TlCl in Pm-3m
functional: r2SCAN+rVV10
E_hull: 0.0 meV per atom
atomisation energy per atom: 3.05 eV per atom
density ρ: 7.30 g/cc
formation energy with SOC: -1.125 eV per atom
measured: cohesive energy 117.5 kcal/mol (298 K), density 7004 kg/m³ (303 K), formation enthalpy -48.6 kcal/mol, or -1.05 eV/atom (298 K)